Lu3Tl (space group P63/mmc), (0001) surface / DFT (r2SCAN) / specific surface energy: 1.02 J/m²
K3BiPa2O9 (space group No. 65), (210) surface plane / DFT (r2SCAN) (remark: may be polar) / specific surface energy: 1.01 J/m²
Cu6Sn5 (space group No. 15), (132) surface plane, outermost layer Cu6Sn5, subsurface Cu6Sn5 / DFT (r2SCAN) / specific surface energy: 0.84 J/m²
Mg4AgP3 (space group No. 44), (101) surface plane / DFT (r2SCAN) / specific surface energy: 0.52 J/m²
MoCu5 (space group P4/mmm), (110) surface, 3.6 Å film / hybrid DFT (HSE06) (remark: doubtful: it includes the strain energy of another functional's geometry) / specific surface energy: 1.60 J/m²
Pt9AuAs2Se6 (space group No. 1), (102) surface plane / DFT (PBEsol) / specific surface energy: 1.01 J/m²
CaAuAs (space group No. 194), (10-11) surface plane / r²SCAN+rVV10 / specific surface energy: 0.88 J/m²
Sr2Pd3In (space group No. 166), (01-15) surface plane / DFT (r2SCAN) / specific surface energy: 0.83 J/m²
PbFCl-type YSF, (100) surface plane, outermost layer YSF, subsurface YSF / DFT (r2SCAN) / specific surface energy: 0.90 J/m²
MnTi4(PO4)6 (space group R-3), (0001) surface, ending in Ti over 3 O / r²SCAN+U / specific surface energy: 0.86 J/m²
Ag3Ga2 (space group No. 148), (10-11) surface plane, 12.0 Å film / DFT (PBEsol) (remark: doubtful: the cells may differ in a second way, such as a distortion that only some of them made, so their differences needn't come from the stated change) / specific surface energy: 0.61 J/m²
Ca6FeN5 (space group No. 5), (011) surface plane / DFT (r2SCAN) (remark: may be polar) / specific surface energy: 0.70 J/m²
CaCoC2 (space group No. 38), (100) surface plane / DFT (r2SCAN) / specific surface energy: 1.37 J/m²
Ti3P-type Ta3Si, (110) surface plane / DFT (r2SCAN) / specific surface energy: 2.43 J/m²
GaMo4Se4S4 (space group No. 216), (311) surface plane / DFT (r2SCAN) / specific surface energy: 0.64 J/m²
Cu16Cd8Si7CSe24S8 (space group No. 8), (110) surface plane / DFT (r2SCAN) / specific surface energy: 0.49 J/m²
Tl2Pd3Se4 (space group No. 69), (110) surface plane, 10.8 Å film / DFT (LDA) (remark: doubtful: it includes the strain energy of another functional's geometry) / specific surface energy: 0.67 J/m²
Be2(BO3)F (space group R-3c), (0001) surface / DFT (r2SCAN) / specific surface energy: 0.70 J/m²
Ti2ZnAl (space group No. 123), (001) surface plane / DFT (r2SCAN) / specific surface energy: 2.00 J/m²
BeCdSn2P4 (space group I-4), (101) surface / r²SCAN+rVV10 (remark: may be polar) / specific surface energy: 1.04 J/m²
Fe3CoGa (space group No. 166), (10-10) surface plane / DFT (r2SCAN) / specific surface energy: 2.37 J/m²
ordered Ta0.875Nb0.125 (space group No. 139), (100) surface plane, 7.0 Å film / hybrid DFT (HSE06) (remark: doubtful: it includes the strain energy of another functional's geometry) / specific surface energy: 2.58 J/m²
BaCa2Zn4ON4 (space group No. 166), (01-18) surface plane / DFT (r2SCAN) / specific surface energy: 0.66 J/m²
TbAu2Al2 (space group No. 129), (100) surface plane / DFT (r2SCAN) / specific surface energy: 1.39 J/m²